N-type carriers in MgZn2Se3 (Cc) was studied in HSE06 with spin–orbit coupling, where its Seebeck coefficient at 300 K (doping 1e+18 per cm³) equals -260 μV/K, its Seebeck coefficient at 300 K (doping 1e+19 per cm³) equals -99 μV/K and its Seebeck coefficient at 300 K (doping 1e+20 per cm³) equals -25 μV/K.
SrMg5Br12 (C2/m) was studied in r2SCAN with spin–orbit coupling, where its valence spin splitting equals 0.00 meV, its valence spin splitting coefficient α equals 0.00 eV Å, its conduction spin splitting equals 0.00 meV and its conduction spin splitting coefficient α equals 0.00 eV Å.